First-principles data

Crystal, Symmetry, Method, Result
Ti₃NbC₂, R3̄m, r²SCAN, "cell volume V (hexagonal axes, 36 atoms) 484.0 Å³"
YInAl, P6̄m2, r²SCAN, cell volume V 68.88 Å³; number of formula units Z 1
Mg₂SnCdSe₄, C2/m, GGA-PBEsol, cell volume V 358.8 Å³; number of atoms in the cell 16
YSc₂PtGa₃Ge₂, Amm2, SevenNet-0 (machine-learned potential), cell volume V 335.6 Å³; number of formula units Z 2
BaSr3, Pm-3m, GGA-PBEsol, cell volume V (4 atoms) 216.6 Å³
L12 AgAu₃, -, GGA-PBE, cell volume V 72.32 Å³; number of atoms in the cell 4; volume per atom 18.08 Å³
TiCrMn, I4mm, SCAN+rVV10, cell volume V 73.81 Å³; number of formula units Z 2; volume per atom 12.30 Å³
AlSn₃C₃N, Pm, LDA, cell volume V 112.8 Å³; number of formula units Z 1
Pb₃SiGe₄, P3m1, SevenNet-0 (machine-learned potential), cell volume V (Z = 1) 224.0 Å³
rutile-type SiO₂, -, LDA, cell volume V 45.64 Å³; number of formula units Z 2; volume per atom 7.607 Å³
YScGa₂N₄, R3m, SevenNet-l3i5 (machine-learned potential), cell volume V (hexagonal axes) 551.9 Å³; number of atoms in the cell 48; volume per atom 11.50 Å³
Cu₃AsS₂Se₂, Fmm2, CHGNet 0.3.0 (machine-learned potential), cell volume V (32 atoms) 647.7 Å³
RbSnGeTe₃, Cmcm, r2SCAN+rVV10, cell volume V 857.5 Å³; number of atoms in the cell 24
Ho(SeO₃)F, P2₁/c, r²SCAN, cell volume V (24 atoms) 317.5 Å³
Ba₂Mn₂Bi₂O, P6₃/mmc, r2SCAN+rVV10, cell volume V (Z = 2) 396.6 Å³
Heusler ScCu₂Al, -, PET-OMAD-S (machine-learned potential), cell volume V (Z = 4) 230.0 Å³
Pb₂CoCdO₄, P4/mmm, MACE-MPA-0 (machine-learned potential), cell volume V 135.3 Å³; number of atoms in the cell 8
Ir7TcN16, P1, r²SCAN, cell volume V 221.0 Å³; number of atoms in the cell 24; volume per atom 9.210 Å³
HoPdCu4, F-43m, r²SCAN, cell volume V 339.8 Å³; number of atoms in the cell 24
MgSn₂Sb₂, Cmc2₁, GGA-PBEsol, cell volume V (Z = 4) 549.3 Å³
Sn₃As₄, R3̄, r²SCAN, cell volume V (hexagonal axes) 975.7 Å³; number of formula units Z 6; volume per atom 23.23 Å³
Pt5AlSn, P4/mmm, PET-OMat-S (machine-learned potential), cell volume V 120.0 Å³; number of atoms in the cell 7; volume per atom 17.14 Å³
Sr6Si2N, Fm-3m, r2SCAN-L, cell volume V (Z = 4) 1087 Å³
Cl, I4/mmm, LDA, cell volume V 40.78 Å³; number of atoms in the cell 2; volume per atom 20.39 Å³
La₃NbO₇, Cmcm, GGA-PBEsol, cell volume V 644.7 Å³; number of formula units Z 4; volume per atom 14.65 Å³
EuMg₆In₂, P4/mmm, GGA-PBEsol, cell volume V (Z = 1) 222.1 Å³
BaGa₄Ge₃, P4/mmm, r²SCAN, cell volume V (8 atoms) 174.7 Å³
TiFe, Pm3̄m, GGA-PBEsol, cell volume V (2 atoms) 24.74 Å³
SrSiO₃, Pm3̄m, r2SCAN0, cell volume V (Z = 1) 48.13 Å³; volume per atom 9.627 Å³
Cs₂Mo₃O₉(TeO₃), P6₃, r²SCAN, cell volume V (Z = 2) 587.2 Å³
LaMnSi3, Fmm2, mBEEF, cell volume V (Z = 4) 341.1 Å³
ZrTa₅, P2/m, GGA-PBEsol, cell volume V (Z = 1) 109.8 Å³